formula; space group; case; method; remark; result
pyrochlore Y₂Ti₂O₇; Fd3̄m, #227; -; DFT-PBE; -; computed direct gap E_g^dir 2.83 eV
C₈H₁₂CaN₂O₈; P2₁/c, #14; -; r²SCAN+rVV10; -; ΔH_f -0.84 eV per atom
Pb2ZnSe2Te; P-3m1; on the lattice of Pb2CdSe2Te; DFT (LDA); without LO-TO splitting; top zone-centre optical mode 140 cm⁻¹
BeCd5Se6; P3m1; -; SevenNet-l3i5 (machine-learned potential); -; ΔH_f -0.59 eV per atom